According to r2SCAN, RhNa$_{2}$H$_{2}$F$_{8}$ in C2/m has a net magnetization of 0.08 μ_B/atom. At the r²SCAN+rVV10 level, P3121 GeO2(10-11) on Fddd Sc2Te3(001) shows a shortest distance across the interface of 1.89 Å. At the GW (G0W0 from r²SCAN) level, cubic perovskite TiCaO$_{3}$ shows a calculated E$_{g}$^dir of 4.25 eV, a Z$_{VBM}$ of 0.74 and a QP weight at the CBM of 0.76. When TiCaO3 (orthorhombic perovskite, Pnma) is measured, the smallest direct gap is 3.5 eV (Gamma-Gamma, approximate). At the r2SCAN level, Bi$_{2}$Co$_{2}$NbSc in Pmn2$_{1}$ shows an elastic stiffness constant C$_{44}$ of 58.5 GPa, an elastic stiffness constant C$_{55}$ of 55.6 GPa and an elastic stiffness constant C$_{66}$ of 87.1 GPa. At the r²SCAN+rVV10 level, MgSnO in I4/mmm shows a calculated density of 5.14 g/cm³, an energy above the convex hull of competing phases of 284 meV per atom, an atomization energy per atom of 4.44 eV/atom and a DOS(E$_{F}$) of 0.17 per eV per atom. According to r2SCAN, Ti2NiPdGe2 in Pm has a ΔH$_{f}$ of -0.69 eV/atom. According to r²SCAN+rVV10, LaKCs$_{2}$Cl$_{6}$ in P2$_{1}$/c has an occupied La 4f band center relative to the valence band maximum of -0.35 eV, a Cl 3p electron count per atom (filled states) of 5.6 and an occupied Cl 3p band center relative to the valence band maximum of -0.59 eV. At the r²SCAN+rVV10 level, Nd3AgSiSe7 in P6_3 shows a maximum phonon frequency of 456 cm-1, a frequency of the highest longitudinal optical (LO) mode at the Γ point of 452 cm-1, a first moment of the normalized phonon density of states of 150 cm-1, a Debye temperature Θ$_{D}$ based on the mean phonon frequency ⟨ω⟩ of 288 K, a width of the largest phonon bandgap of 168 cm-1 and a zero-point vibrational energy of 27.9 meV per atom. According to r2SCAN, Hf$_{2}$Li$_{6}$O$_{7}$ in C2/c has an average volume of lithium atoms by Bader partitioning of 3.1 Å³, an average volume of hafnium atoms by Bader partitioning of 9.8 Å³ and an average volume of oxygen atoms by Bader partitioning of 16.3 Å³. According to r2SCAN, RhCu5 in Cmmm has an electronic DOS in a window of about ±0.2 eV centered on the Fermi energy of 0.437 states/eV per atom. At the r2SCAN level, NiZrGe in Pnma shows an average volume per atom of 15.5 Å³ per atom. According to r2SCAN, Sn$_{4}$NiIr(101) surface in P4/mmm (film 10.9 angstroms in thickness) (remark: doubtful) has a WF of 4.38 eV.